{"compound": "monoclinic zirconia", "system": "C–vacancy defect pair (C_{O}–V_{O})", "method": "PBE0", "remark": "C_O–v_O(+8) is lower with its parts further apart; the host may rearrange around C_O–v_O(+8); C_O–v_O(+8) may not be converged; C_O(+6) may not be converged", "binding energy of the complex ((C_{O}–V_{O})^•••••••• formed from C_{O}^•••••• + V_{O}^••, positive means attraction) [eV]": -2.09}
{"compound": "alpha-quartz germanium dioxide", "space_group": "P3121", "system": "F–Si defect pair (F_{O}–Si_{Ge})", "method": "HSE06", "binding energy of the complex (Fermi level at the host's own trapped hole's level, positive means attraction) [eV]": 0.08, "binding energy of the complex (E_F = E_v + E_g/2, positive means attraction) [eV]": 0.08, "binding energy of the complex (neutral defects, positive means attraction) [eV]": 0.14}
{"compound": "quartz (silica)", "space_group": "P3221", "system": "As–Ge defect pair (As_{Si}–Ge_{Si})", "method": "HSE06", "binding energy of the complex (p-type limit, E_F = E_v, positive means attraction) [eV]": 0.08, "binding energy of the complex (E_F = E_v + E_g/2, positive means attraction) [eV]": 0.08, "binding energy of the complex (neutral defects, positive means attraction) [eV]": 0.09}
{"compound": "zinc-blende SiGe", "system": "Sb–Sb defect pair (Sb_{Si}–Sb_{Si}), modeled as an ordered alloy", "method": "r2SCAN", "binding energy of the complex ((Sb_{Si}–Sb_{Si})^•• formed from Sb_{Si}^• + Sb_{Si}^•, positive means attraction) [eV]": -0.31}
{"compound": "hexagonal lanthanum oxide", "system": "Y–vacancy defect pair (Y_{La}–V_{La})", "method": "r2SCAN", "binding energy of the complex ((Y_{La}–V_{La})′′′ formed from Y_{La}^× + V_{La}′′′, positive means attraction) [eV]": 0.04}
{"compound": "c-silicon", "system": "N–O defect pair (N_{i}–O_{i})", "method": "r2SCAN", "binding energy of the complex ((N_{i}–O_{i})^• formed from N_{i}^• + O_{i}^×, positive means attraction) [eV]": 1.86, "binding energy of the complex ((N_{i}–O_{i})′ formed from N_{i}′ + O_{i}^×, positive means attraction) [eV]": 1.14}
{"compound": "3C-SiC", "space_group": "F-43m", "system": "C on Si's site next to P on Si's site", "method": "HSE06", "binding energy of the complex ((C_{Si}–P_{Si})^• formed from C_{Si}^× + P_{Si}^•, positive means attraction) [eV]": 0.00}
{"compound": "α-gallium nitride", "system": "In–N defect pair (In_{Ga}–N_{i})", "method": "HSE06", "binding energy of the complex ((In_{Ga}–N_{i})^•• formed from In_{Ga}^× + N_{i}^••, positive means attraction) [eV]": -0.15, "binding energy of the complex ((In_{Ga}–N_{i})^• formed from In_{Ga}^× + N_{i}^•, positive means attraction) [eV]": -0.24, "binding energy of the complex ((In_{Ga}–N_{i})^× formed from In_{Ga}^× + N_{i}^×, positive means attraction) [eV]": -0.22}
{"compound": "HZO (HfZrO4)", "space_group": "Pc", "system": "Al–Y defect pair (Al_{Zr}–Y_{Hf}), modeled as an ordered alloy", "method": "HSE06", "binding energy of the complex (E_F = E_v + E_g/2, positive means attraction) [eV]": -0.01, "binding energy of the complex (n-type limit, E_F = E_c, positive means attraction) [eV]": -0.01, "binding energy of the complex (neutral defects, positive means attraction) [eV]": 1.34}
{"compound": "alpha-Al2O3", "space_group": "R-3c", "system": "C on Al's site next to a vacancy of Al", "method": "HSE06", "remark": "the host may rearrange around C_Al–v_Al(-7); C_Al–v_Al(-7) may not be converged; the host may rearrange around C_Al(-3); v_Al can rearrange into a lower defect", "binding energy of the complex (n-type limit, E_F = E_c, positive means attraction) [eV]": -1.41}
{"compound": "beta-Si3N4", "space_group": "P63/m", "system": "Hf on Si's site next to a vacancy of Si", "method": "PBE0", "remark": "the host may rearrange around Hf_Si–v_Si(-1); Hf_Si–v_Si can rearrange into a lower defect; v_Si can rearrange into a lower defect", "binding energy of the complex ((Hf_{Si}–V_{Si})′ formed from Hf_{Si}^× + V_{Si}′, positive means attraction) [eV]": 1.54}
{"compound": "monoclinic hafnium oxide", "system": "Lu–Sr defect pair (Lu_{Hf}–Sr_{Hf})", "method": "HSE06", "remark": "the host may rearrange around Lu_Hf–Sr_Hf(+2); the host may rearrange around Sr_Hf(+2)", "binding energy of the complex (Fermi level at the host's own trapped hole's level, positive means attraction) [eV]": 0.14}
{"compound": "bixbyite In2O3", "space_group": "Ia-3", "system": "Ge on In's site next to Zr on In's site", "method": "r2SCAN", "binding energy of the complex ((Ge_{In}–Zr_{In})^•• formed from Ge_{In}^• + Zr_{In}^•, positive means attraction) [eV]": -0.29}